Ge(SO3)2 (space group P21/c), interstitial Cu; r2SCAN with HSE06 band edges (remark: further charges may be stable); unpaired electrons (charge +2) 1; unpaired electrons (charge +1) 0.00; unpaired electrons (charge -1) 0.00
ordered MgSiAs₀.₅P₁.₅ (space group C2, no. 5), vacancy on the Mg sublattice; r2SCAN with HSE06 band edges; unpaired electrons (charge -1) 1; unpaired electrons (charge -2) 0.00
Ba2InNbO6 (space group Fm-3m), La on Ba's site; r2SCAN with HSE06 band edges (remark: further charges may be stable); unpaired electrons (charge +1) 0.00; unpaired electrons (charge 0) 1
Nb2 O14 S3 (space group Pna2₁, no. 33), Nb self-interstitial; r2SCAN with HSE06 band edges (remark: further charges may be stable); unpaired electrons (charge +5) 0.00; unpaired electrons (charge +3) 0.00; unpaired electrons (charge +2) 1
Hf1 I4 (space group C2/c, no. 15), Li interstitial; r2SCAN+rVV10 with HSE06 band edges (remark: further charges may be stable); unpaired electrons (charge +1) 0.00; unpaired electrons (charge 0) 1
Cu2 Mg1 Se3 Si1 Te1 (space group Cm, no. 8), vacancy on the Mg sublattice; r2SCAN with HSE06 band edges (remark: further charges may be stable); unpaired electrons (charge -1) 1; unpaired electrons (charge -2) 0.00
Br1 H1 O1 Rb2 (space group P2₁/m, no. 11), vacancy on the Rb sublattice, at (0.21, 0.25, 0.38) on a 2e lattice site; r2SCAN+rVV10 with HSE06 band edges (remark: further charges may be stable); unpaired electrons (charge 0) 1; unpaired electrons (charge -1) 0.00
C₁₂H₁₈Br₄ (space group Cc, no. 9), substitutional S on the Br site, Wyckoff site 4a, x = 0.29, y = 0.46, z = 0.64; r2SCAN+rVV10 with HSE06 band edges; unpaired electrons (charge +1) 0.00; unpaired electrons (charge 0) 1; unpaired electrons (charge -1) 0.00
Mo1 S2 (space group P6₃/mmc, no. 194), substitutional Re on the Mo site; r2SCAN+rVV10 with HSE06 band edges (remark: further charges may be stable; The perfect crystal gains by a distortion that a defect or a carrier set off in another calculation, so it is probably unstable at 0 K, and these numbers are for the undistorted form); unpaired electrons (charge +1) 0.00; unpaired electrons (charge 0) 1
Ba2Mg(BO3)2 (space group R-3m), Li on Mg's site; r2SCAN with HSE06 band edges (remark: further charges may be stable); unpaired electrons (charge 0) 1; unpaired electrons (charge -1) 0.00
Cu1 Nb1 S3 (space group Pnma, no. 62), Cu antisite on the Nb site; r2SCAN with HSE06 band edges; unpaired electrons (charge +1) 1; unpaired electrons (charge 0) 0.00; unpaired electrons (charge -3) 1
F1 O1 Y1 (space group Pnma, no. 62), vacancy on the F sublattice; r2SCAN with HSE06 band edges (remark: further charges may be stable); unpaired electrons (charge +1) 0.00; unpaired electrons (charge 0) 1; unpaired electrons (charge -1) 0.00